First-principles data

We ran r2SCAN on Ca6Mg3Al in P21/m and found that its DOS at the Fermi level is 0.74 per eV per atom.
When TmMnGe in P-62m is calculated with r2SCAN, the DOS at the Fermi level is 0.71 per eV per atom.
We ran r2SCAN on IrZnBi in I4/mmm and found that its DOS at the Fermi level is 0.37 per eV per atom.
We ran r²SCAN+rVV10 on Y6GaTe3Se2 in C2/m and found that its DOS at the Fermi level is 0.39 per eV per atom.
When RbCo2Se3 in Cmcm is calculated with r2SCAN, the DOS at the Fermi level is 0.18 per eV per atom.
When CdIrCl6 in C2 is calculated with r²SCAN+rVV10, the DOS at the Fermi level is 0.56 per eV per atom.
When K5BaI6 in C2/m is calculated with r²SCAN+rVV10, the DOS at the Fermi level is 0.44 per eV per atom.
We ran r2SCAN on Y3Se2S in P-3m1 and found that its DOS at the Fermi level is 0.50 per eV per atom.
We ran r2SCAN on Co16Ni13 in I-43m and found that its DOS at the Fermi level is 0.79 per eV per atom.
We ran r2SCAN on Y4TeS3 in P63/mmc and found that its DOS at the Fermi level is 0.33 per eV per atom.
We ran r2SCAN on Pt6AuB3 in P1 and found that its DOS at the Fermi level is 0.35 per eV per atom.
We ran r2SCAN on Ba2Pd5Sn3 in Ibam and found that its DOS at the Fermi level is 0.49 per eV per atom.
When CoRhCuGe in F-43m is calculated with r2SCAN, the DOS at the Fermi level is 0.32 per eV per atom.
When La4MgGa in Pm is calculated with r2SCAN, the DOS at the Fermi level is 0.89 per eV per atom.
When MgPtZn4 in F-43m is calculated with r2SCAN, the DOS at the Fermi level is 0.091 per eV per atom.
We ran r2SCAN on ScMn6Fe6 in Immm and found that its DOS at the Fermi level is 0.64 per eV per atom.